{"formula": "ZrTi2VSi2Ge2", "sg": "Pmmm", "case": "2 + 2 superlattice", "xc": "DFT-PBE", "volume [Å³/atom]": 15.9}
{"formula": "GaGeHSr", "sg": "#156", "case": "+2% biaxial strain in the (0001) plane", "xc": "PET-MAD-S 1.6 (machine-learned potential)", "volume [Å³/atom]": 19.7}